Calculated properties

| compound | symmetry | system | theory | computed band gap [eV] |
|---|---|---|---|---|
| Li2MnTeO6 | R3 | spins up-up-down | DFT-HSE06 | 2.9 |
| C3H10Cl2N2O4 | P-1 | - | DFT-HSE06 | 7.5 |